First-principles data

HSE06 hybrid DFT run on (101̄0)-oriented BaGdZn₃GaO₇ surface (No. 186), terminated by a half layer of O, with BaGdZn beneath, from the bulk band edges finished: surface electron affinity = 2.40 eV
r2SCAN+rVV10 run on (1 1 0)-oriented AgInTeSe surface (No. 9), Ag-terminated, with Te beneath, from the bulk band edges finished: surface electron affinity = 4.88 eV
r2SCAN meta-GGA run on (123̄0)-oriented Gd₃MnAlS₇ surface (No. 173), terminated by 2 S, with S beneath, from the bulk band edges finished: surface electron affinity = 4.22 eV
r2SCAN meta-GGA run on LiPoO2Br (P21/m), (010) surface, 4.1 Å film finished: surface electron affinity = 3.75 eV
DFT (PBEsol) run on (1 0 0)-oriented Hg₂Zn₃S₄Se surface (No. 119), 3.9 Å thick finished: surface electron affinity = 3.90 eV
HSE06 hybrid DFT run on (1 0 0)-oriented double perovskite Ba₂ZnMoO₆ surface, ZnMoO₄-terminated, with O beneath, from the bulk band edges finished: surface electron affinity = 4.13 eV
HSE06 hybrid DFT run on Sr6Mg7H26 (C2/m), (010) surface, ending in half a plane of Mg2H16 over Sr6Mg5H10, from the bulk band edges finished: surface electron affinity = 1.95 eV
DFT-LDA run on (112̄0)-oriented CdZn₂S₂Se surface (No. 160), 7.9 Å thick finished: surface electron affinity = 4.29 eV
HSE06 hybrid DFT run on Cs₂TlMnCl₆, thin (110)-oriented layer, film thickness ~8 Å, plane indexed on the ordered lattice finished: electron affinity = 5.25 eV
HSE06 hybrid DFT run on (1 3 0)-oriented BaLaAgTe₃ surface (No. 63), Ag-terminated, with BaTe beneath, from the bulk band edges finished: surface electron affinity = 3.00 eV
r2SCAN+rVV10 run on C12H24INaO6 (R-3), (11-20) surface, ending in half a plane of H6C2 over C, from the bulk band edges finished: surface electron affinity = -0.44 eV
r2SCAN meta-GGA run on TlCuHfS3 (Cmcm), (021) surface, ending in S over Hf, from the bulk band edges finished: surface electron affinity = 4.32 eV
HSE06 hybrid DFT run on Cu2ZnSiTeS3 (Cm), (010) surface, ending in S over Cu, from the bulk band edges finished: surface electron affinity = 4.04 eV
r2SCAN+rVV10 run on (1 0 1)-oriented BaLaCuTe₃ surface (No. 62), Cu-terminated, with Te and Te beneath, from the bulk band edges finished: surface electron affinity = 4.26 eV
r2SCAN meta-GGA run on (1 0 1)-oriented ErZnAsO surface (No. 129), Er-terminated, with ZnO beneath, from the bulk band edges (remark: 4f levels left out) finished: surface electron affinity = 1.65 eV
HSE06 hybrid DFT run on (0 1 0)-oriented LiGaBr₄ surface (No. 14), Li-terminated, with Br beneath, from the bulk band edges finished: surface electron affinity = 3.22 eV
HSE06 hybrid DFT run on (0 0 1)-oriented Ba₃In₂P₄ surface (No. 15), terminated by a half layer of Ba, with In beneath, from the bulk band edges finished: surface electron affinity = 1.84 eV
HSE06 hybrid DFT run on (0 0 1)-oriented CdSnSbP surface (No. 9), terminated by a half layer of SbP, with CdSn beneath, from the bulk band edges finished: surface electron affinity = 4.44 eV
DFT (PBEsol) run on (0 1 0)-oriented Sr₃As₂ surface (No. 71), 6.0 Å thick finished: surface electron affinity = 2.51 eV
TASK run on ullmannite-type IrSbSe (P213), (001) surface, 9.3 Å film finished: surface electron affinity = 4.35 eV
HSE12s run on Mg2Si (Fm-3m), (311) surface, 11.4 Å film finished: surface electron affinity = 3.46 eV
HSE06 hybrid DFT run on (1 1 1)-oriented InF₂ surface (No. 15), F-terminated, with F and F beneath, from the bulk band edges finished: surface electron affinity = 3.92 eV
HSE06 hybrid DFT run on (1 0 0)-oriented Fr₂SnI₄ surface (No. 139), 6.1 Å thick finished: surface electron affinity = 2.88 eV
DFT (PBEsol) run on (112̄0)-oriented Rb₂YScS₄ surface (No. 164), 3.9 Å thick finished: surface electron affinity = 2.42 eV